We ran r2SCAN meta-GGA on PmAlO3 (P63/mmc) and found that its volume of the unit cell (Z = 2) is 126.7 Å³ and its volume per atom is 12.67 Å³.
We ran r2SCAN meta-GGA on PdSc2O2S2 (C2/m) and found that its volume of the unit cell is 206.5 Å³ and its number of formula units Z is 2.
When As (Pm-3m) is calculated with GGA-PBEsol, the volume of the unit cell is 19.53 Å³, the number of atoms in the cell is 1 and the volume per atom is 19.53 Å³.
We ran MACE-MPA-0 (machine-learned potential) on ZnCdGa₄O₈ (C2/m, no. 12) and found that its volume of the unit cell is 316.5 Å³, its number of formula units Z is 2 and its volume per atom is 11.30 Å³.
We ran PET-OMat-S (machine-learned potential) on AgAlS₂ (Ama2, no. 40) and found that its volume of the unit cell (32 atoms) is 699.1 Å³.
We ran r2SCAN+D3(BJ) on TaCr2S6 (P-31m) and found that its volume of the unit cell is 167.8 Å³ and its number of atoms in the cell is 9.
We ran r2SCAN+rVV10 on Cs₃Tl₂Cl₅ (I4/m, no. 87) and found that its volume of the unit cell (Z = 4) is 1254 Å³.
When Cd3Mg2Se3TeS (Cm) is calculated with HSE06 hybrid DFT, the volume of the unit cell is 564.9 Å³, the number of formula units Z is 2 and the volume per atom is 28.24 Å³.
We ran r2SCAN+D3(BJ) on δ-GaSe (P63mc) and found that its volume of the unit cell is 391.5 Å³, its number of atoms in the cell is 16 and its volume per atom is 24.47 Å³.
When LiAgSb (F-43m) is calculated with r2SCAN meta-GGA, the volume of the unit cell (12 atoms) is 259.7 Å³.
When Zr₉O (P-1, no. 2) is calculated with r2SCAN meta-GGA, the volume of the unit cell is 426.8 Å³ and the number of formula units Z is 2.
When rhombohedral Sb₂Te₃ (R-3m, no. 166) is calculated with r2SCAN+rVV10, the volume of the unit cell (hexagonal axes, 15 atoms) is 492.6 Å³.